DFT results

Ba2Ni2ClF7 (P21/m), (001) surface, ending in Cl over Ba, from the bulk band edges; r2SCAN+U; surface ionization energy: 6.66 eV
nitratine (NaNO3) (R-3c), (10-14) surface plane, O termination above NaNO, from the bulk band edges; r2SCAN; surface ionization energy: 6.95 eV
(111) SbC2N2F5 surface (Cmcm); r2SCAN+rVV10; surface ionization energy: 10.11 eV
LiB13C2 (Imma), (011) surface, ending in Li over 2 B, from the bulk band edges; r2SCAN; surface ionization energy: 5.58 eV